Computed values

compound	symmetry	method	remark	bulk modulus divided by modulus of rigidity	v$_{l}$ [km s⁻¹]	transverse sound velocity [km s⁻¹]	mean acoustic wave velocity [km s⁻¹]	Θ$_{D}$ [K]	amorphous limit of the lattice thermal conductivity [W/m-K]	expt.
monoclinic Au$_{3}$Sn$_{2}$Ge$_{2}$	No. 12	r²SCAN	metallic, and in good metals electrons carry most of the heat	4.48	3.01	1.25	1.41	151	0.39	-
RbYbBr3	Pnma	r²SCAN+rVV10	-	2.15	2.78	1.49	1.66	153	0.30	-
orthorhombic KCuPO$_{4}$	No. 64	r²SCAN	-	2.12	4.81	2.59	2.89	352	0.93	-
Dy1 Ni2 Si2	I4/mmm, No. 139	r²SCAN	metallic, and in good metals electrons carry most of the heat	1.90	5.77	3.21	3.58	434	1.1	-
triclinic C$_{12}$H$_{12}$N$_{10}$O$_{10}$S$_{2}$Zn	No. 2	r²SCAN+rVV10	-	2.35	3.83	2.00	2.23	302	0.90	-
Ba5Sn2P6	Pbam	r²SCAN+rVV10	-	1.77	4.01	2.28	2.53	242	0.49	-
orthorhombic Y$_{5}$Co$_{2}$Te$_{2}$	No. 63	r²SCAN+rVV10	metallic, and in good metals electrons carry most of the heat	1.74	4.38	2.50	2.78	283	0.61	-
cubic ZnMnIn$_{2}$F$_{6}$	No. 225	r²SCAN+U	-	3.60	4.54	2.04	2.30	281	0.80	-
cubic Cu$_{6}$ZrWS$_{8}$	No. 216	r²SCAN	-	1.58	4.15	2.43	2.70	292	0.66	-
orthorhombic Te$_{2}$Br	No. 62	r²SCAN+rVV10	-	1.86	2.61	1.46	1.63	151	0.30	Te2Br (phase not stated): Debye temperature = 135 K (calorimetric, low-temperature limit, from 1.5 to 5 K)
triclinic MnCu$_{8}$Zn$_{2}$	No. 2	r²SCAN	metallic, and in good metals electrons carry most of the heat	2.74	4.94	2.45	2.75	357	1.0	-
SrRh2Ge	Cmcm	r²SCAN	metallic, and in good metals electrons carry most of the heat	2.50	4.74	2.42	2.71	298	0.73	-
Ca2 Te6 Tl3 U1	C2/m, No. 12	r²SCAN+rVV10	-	1.80	2.84	1.60	1.79	163	0.32	-
monoclinic Sc$_{2}$O$_{2}$(SeO$_{3}$)	No. 14	r²SCAN	-	1.79	6.53	3.70	4.11	515	1.4	-
tetragonal CaRuPF	No. 129	r²SCAN	metallic, and in good metals electrons carry most of the heat	2.00	5.72	3.13	3.49	414	1.1	-
monoclinic Ba$_{4}$PtN	No. 12	r²SCAN+rVV10	metallic, and in good metals electrons carry most of the heat	3.28	2.21	1.03	1.16	101	0.20	-